Simulation summary

Formula  Space group  Functional  RPA underestimation of the cohesive energy [eV/atom]
Mg2Al2S5  P-3m1  derived from diffusion Monte Carlo on cohesion (with LDA's fixed nodes) and from the RPA on formation and cohesion (on r²SCAN's orbitals)  0.19